formula	symmetry	system	functional	remark	result
CaScIn	Pnma	-	r2SCAN	-	colour parameter L* 81; a* -4; color parameter b* 10; metric chroma C*ab 10
1T-TiS₂	-	excess electron self-trapped as a small polaron	r²SCAN+rVV10	no self-trapped carrier was found	E_trap 0.00 eV
SrLa4Y3Se8	R-3m	-	r²SCAN+rVV10	-	computed VBM–CBM gap 0.00 eV
CeCr₂VO₆	R3	-	r²SCAN+U	-	magnetic moment per atom 0.30 Bohr magnetons per atom
rubidium chloride (100) (Fm-3m) deposited on zirconia(100) (Pca2₁)	-	-	r²SCAN+rVV10	-	W_sep 0.393 J/m^2; minimum interfacial distance 2.71 angstrom; potential step due to the interface dipole -1.56 eV
tantalum iridium telluride (001) (Pmn2₁) deposited on LuMg(100) (Pm-3m)	-	-	r²SCAN+rVV10	-	W_sep 1.96 J/m^2; minimum interfacial distance 2.73 angstrom; Φ(TaIrTe₄) − Φ(LuMg) 1.40 eV
Y₂CuAl	Amm2	-	r2SCAN	-	spectral reflectance R(λ) at 450 nm 36 %; spectral reflectance R(λ) at 550 nm 56 %; spectral reflectance R(λ) at 633 nm 61 %; spectral reflectance R(λ) at 650 nm 61 %
akimotoite (MgSiO₃)	R-3	free holes	r²SCAN + SOC	-	peak thermoelectric power factor per relaxation time at 300 K 29 ×10¹⁰ W/(m K² s); peak thermoelectric power factor per relaxation time at 600 K 41 ×10¹⁰ W/(m K² s); peak thermoelectric power factor per relaxation time at 900 K 43 ×10¹⁰ W/(m K² s)